1. C6H12N2O7Te (P-1): r²SCAN+rVV10 shifted to the HSE06 gap refractive index at long wavelengths 1.72, electronic permittivity 2.96, refractive index at 589 nm 1.75, birefringence at long wavelengths 0.256, birefringence at 589 nm 0.286, Abbe number 29
2. cubic scandium oxide (No. 206), N_O-H_i pair: HSE06 net spin moment (charge +3) 1 μB, net spin moment (charge 0) 0 μB, net spin moment (charge -2) 0 μB
3. Cs2Ni2PuS4 (No. 12): r²SCAN states at Fermi level with spin-orbit coupling 0.49 per eV per atom
4. Cu3Mg2TaO6 (C2/m): r²SCAN formation energy -2.1 eV/atom
5. Sr3Ir (No. 63): r²SCAN+rVV10 mean Bader basin volume (Sr) 30.4 Å³, mean Bader basin volume (Ir) 51.8 Å³
6. AgGa3As2Se2 (P-4m2): r²SCAN shifted to the HSE06 gap calculated onset above band gap 0.04 eV, onset of direct absorption at 10 per μm 2.68 eV, direct absorption at 589 nm 9.3 per μm, efficiency of an ideal solar cell 0.5 μm thick by direct absorption 28.2 %
7. SrMgIrO6 (No. 149): r²SCAN absorption of a small sphere in water (400 to 700 nm) 38 μm²/μm³, absorption of a small sphere in water (700 to 1350 nm) 3.3 μm²/μm³
8. CdBeO2 (No. 122): r²SCAN + spin-orbit coupling valence spin splitting 1 meV, conduction spin splitting 0.00 meV